Computed values

- orthorhombic Au4 Ba3 (space group Immm): r2SCAN unscreened plasma energy of the conduction electrons 3.34 eV, minimum unscreened plasma energy over polarizations 3.14 eV, lowest plasmon energy 7.09 eV, Q_LSP (−ε′/ε″) at 633 nm 0.31, solar energy absorption of an opaque layer 52 %, visible light transmission (VLT) through a 10 nm film 44 %
- hexagonal Ca1 P1 Pt1 (space group P6̄m2): r2SCAN V_zz at the Ca nucleus -0.91 ×10²¹ V/m², Ca-site field-gradient asymmetry parameter 0.00, Ca quadrupolar coupling magnitude 0.893 MHz, highest zero-field quadrupole resonance frequency of the Ca nuclei 0.191 MHz, V_zz at the P nucleus -1.79 ×10²¹ V/m², P-site field-gradient asymmetry parameter 0.00
- monoclinic Cd3 S1 Se2 (space group Cc): r2SCAN static k value 9.8
- triclinic As1 Au1 Se4 (space group P1̄): r2SCAN+rVV10 occupation n_5d per Au atom 9.3, DOS-weighted average of E − E_VBM over occupied Au 5d states -4.46 eV, occupation n_4s per As atom 1.5, DOS-weighted average of E − E_VBM over occupied As 4s states -12.40 eV, occupation n_4p per As atom 2.9, occupation n_4p per Se atom 4.3
- RbNiRhCl6 (space group P312): r2SCAN+U+rVV10 V_zz at the Rb nucleus -4.84 ×10²¹ V/m², Rb-site field-gradient asymmetry parameter 0.00, Rb quadrupolar coupling magnitude 15.6 MHz, highest zero-field quadrupole resonance frequency of the Rb nuclei 7.81 MHz, V_zz at the Ni nucleus 0.55 ×10²¹ V/m², Ni-site field-gradient asymmetry parameter 0.00
- Pm-3m TmAu(110) on P-4m2 InGaAs2(100) [zincblende (110)]: r2SCAN+rVV10 shortest nearest-neighbour distance across the interface 2.79 Å, interface dipole potential -0.807 eV
- R-3c InF3(01-12) on Pbcn MgNb2O6(100): r2SCAN+rVV10 with HSE06 band edges ΔE_v (InF₃ relative to MgNb₂O₆) -3.28 eV, ΔE_c (InF₃ relative to MgNb₂O₆) -2.02 eV
- cubic As1 Ba1 Hg1 Na1 (space group F4̄3m): PBEsol frequency of the lowest Γ-point optical mode (negative values denote imaginary frequencies) 60.58 1/cm, double refraction (n_e − n_o) 0.000
- Co3Ni3Sn2 (space group R3m): r2SCAN net spin moment 0.67 μ_B/atom
- monoclinic Ce2 Pu1 Rb3 Te6 (space group C2/m): r2SCAN+rVV10 average QTAIM charge of Rb 0.78 e, average QTAIM charge of Ce 1.72 e, average QTAIM charge of Pu 1.64 e, average QTAIM charge of Te -1.24 e
- orthorhombic Sn4 Sr3 Zn4 (space group Immm): r2SCAN Im ε_inter at ħω = 0.5 eV 15, Im ε_inter at ħω = 0.75 eV 13, Im ε_inter at ħω = 1 eV 13, Im ε_inter at ħω = 1.25 eV 12, Im ε_inter at ħω = 1.5 eV 15, Im ε_inter at ħω = 2 eV 25
- orthorhombic Al4 Hf1 Zn1 (space group Cmmm): r2SCAN shear elastic modulus 54.6 GPa, modulus of elasticity 140 GPa, Poisson's ratio 0.28, mass density 5.92 g/cc, bulk modulus B 104 GPa, universal anisotropy 0.40
- α-silver orthovanadate: r2SCAN energy above hull (E_hull) 0.0 meV per atom, cohesive energy 4.34 eV/atom, mass density 6.30 g/cc
- Cu2HgSiSe2S2 (space group C2), electrons: r2SCAN + SOC (remark: The undoped crystal's own electrons and holes change the coefficient by 10 μV/K or more up to 10¹⁸ per cm³ at 600 K and up to 10¹⁹ at 900 K, and the second set's often at heavier doping and lower temperature too. Those values hang on the gap, and on giving electrons and holes the same relaxation time. r2SCAN usually makes a gap too narrow. HSE06 gives these bands a gap of 1.19 eV) maximum S²σ/τ at 300 K for abs(S) ≥ 100 μV/K 1.3 ×10¹⁰ W/(m K² s), maximum S²σ/τ at 600 K for abs(S) ≥ 100 μV/K 5.3 ×10¹⁰ W/(m K² s)
- calcite-type cobalt(II) carbonate: r2SCAN+U mean CLTE (100 K) 4.4 10⁻⁶/K, mean CLTE (200 K) 8.6 10⁻⁶/K, mean CLTE (300 K) 10.2 10⁻⁶/K, mean CLTE (400 K) 11.0 10⁻⁶/K, mean CLTE (500 K) 11.5 10⁻⁶/K, mean CLTE (700 K) 12.0 10⁻⁶/K
- rosiaite-type strontium metaantimonate, hole transport: HSE06 + SOC (remark: The holes are so heavy that they may hop rather than move in bands, which the calculation assumes) S at carrier concentration 1e+18 cm⁻³ and T = 300 K 793 μV/K, S at carrier concentration 1e+19 cm⁻³ and T = 300 K 595 μV/K, S at carrier concentration 1e+20 cm⁻³ and T = 300 K 397 μV/K, S at carrier concentration 1e+21 cm⁻³ and T = 300 K 205 μV/K
- tetragonal Cs1 Ga3 (space group I4̄m2), hole transport: r2SCAN + SOC (remark: The undoped crystal's own electrons and holes change the coefficient by 10 μV/K or more up to 10¹⁹ per cm³ at 600 K and up to 10²⁰ at 900 K, and the second set's often at heavier doping and lower temperature too. Those values hang on the gap, and on giving electrons and holes the same relaxation time. r2SCAN usually makes a gap too narrow. HSE06 gives these bands a gap of 0.43 eV) S at carrier concentration 1e+18 cm⁻³ and T = 300 K 538 μV/K, S at carrier concentration 1e+19 cm⁻³ and T = 300 K 349 μV/K, S at carrier concentration 1e+20 cm⁻³ and T = 300 K 170 μV/K, S at carrier concentration 1e+21 cm⁻³ and T = 300 K 49 μV/K
- monoclinic Rh1 S1 Te1 (space group P2₁/c): r2SCAN Rh 4d projected DOS at the Fermi level (states/eV per Rh atom) 0.79, Te 5s projected DOS at the Fermi level (states/eV per Te atom) 0.10, Te 5p projected DOS at the Fermi level (states/eV per Te atom) 0.45, S 3p projected DOS at the Fermi level (states/eV per S atom) 0.53
- tetragonal F4 Fr2 Zn1 (space group I4/mmm): PBEsol enthalpy of formation -2.53 eV/atom
- orthorhombic Ir1 Rh5 Zr2 (space group Pbam): r2SCAN width of the hyperbolic region 0.00 eV, average interband dielectric loss factor ε″ over the 800–2500 nm band 43
- monoclinic La3 N1 Te3 (space group C2/m): r2SCAN+rVV10 energy above hull (E_hull) 32 meV per atom, cohesive energy 5.45 eV/atom, mass density 6.13 g/cc, formation energy E_f calculated with spin–orbit coupling (SOC) -1.875 eV/atom
- tetragonal Cu1 F6 Pd1 Rb2 (space group I4/mmm): r2SCAN net spin moment 0.00 μ_B/atom
- orthorhombic Fe1 Y6 (space group Pnma): r2SCAN interstitial electron count per f.u. 0.23
- orthorhombic Cu5 Ga6 (space group Immm): r2SCAN unscreened plasma energy of the conduction electrons 7.36 eV, minimum unscreened plasma energy over polarizations 6.59 eV, lowest plasmon energy 14.10 eV, Q_LSP (−ε′/ε″) at 633 nm 0.98, solar energy absorption of an opaque layer 20 %, visible light transmission (VLT) through a 10 nm film 13 %
- Ta2Ru3 (space group I4/mmm): r2SCAN reflectivity (450 nm) 54 %, reflectivity (550 nm) 55 %, reflectivity (633 nm) 54 %, reflectivity (650 nm) 54 %
- ZrTi3Rh2 (space group P4mm): r2SCAN maximum ρλ over the transport axes 26.5 ×10⁻¹⁶ Ω m²
- monoclinic Li4 O6 Ru1 Tc1 (space group C2): r2SCAN shifted to the HSE06 gap computed offset of the absorption onset above the band gap 0.02 eV, lowest photon energy with direct absorption coefficient α_dir ≥ 10 μm⁻¹ 2.64 eV, optical absorption coefficient for vertical transitions at a wavelength of 589 nm 0.00 per μm, limiting efficiency of a 0.5-micrometre-thick solar cell based on the direct absorption spectrum 16.3 %
- monoclinic La2 Sc1 Te4 Y1 (space group P2/m): r2SCAN+rVV10 width of the hyperbolic region 0.00 eV, average interband dielectric loss factor ε″ over the 800–2500 nm band 4.9
- rock-salt niobium monocarbide(111) slab, top layer a half-occupied layer of Nb, then C: r2SCAN out-of-plane displacement of outer niobium atoms (positive away from the slab centre) -0.29 Å
- monoclinic Cs3 Ho1 Nd2 O6 (space group C2/m): r2SCAN volume 19.6 Å³/atom
- tetragonal Ba4 Li1 Zn1 (space group P4/mmm): HSE06 frequency of the lowest Γ-point optical mode (negative values denote imaginary frequencies) 26.33 1/cm
- Xe (space group Im-3m): HSE06+BSE exciton binding energy (lowest direct state) 1.609 eV, E_X (lowest bright state) 5.769 eV, strong-absorption edge at α = 10 × 10⁴ cm⁻¹ 5.544 eV, reflectivity at 589 nm 5.255 %, n at 589 nm 1.595 [experiment: Xe (fcc, Fm-3m): exciton binding energy 1.02 eV (Wannier series Rydberg from n>1 states; n=1 exciton deviates, exciton series spectra); Xe (solid, Fm-3m): refractive index 1.443 (at 546.1 nm, solid at the triple point)]